First-principles data

Formula, Symmetry, Case, Functional, Result
LiCaN, Pnma, electrons, HSE06 + SOC, "S (300 K, doping 1e+18 cm⁻³) -342 μV K⁻¹; S (300 K, doping 1e+19 cm⁻³) -159 μV K⁻¹; S (300 K, doping 1e+20 cm⁻³) -44 μV K⁻¹"
swedenborgite NaBe4SbO7, -, mobile electrons, r2SCAN + SOC, "S (300 K, doping 1e+18 cm⁻³) -448 μV K⁻¹; S (300 K, doping 1e+19 cm⁻³) -258 μV K⁻¹; S (300 K, doping 1e+20 cm⁻³) -119 μV K⁻¹; S (300 K, doping 1e+21 cm⁻³) -34 μV K⁻¹"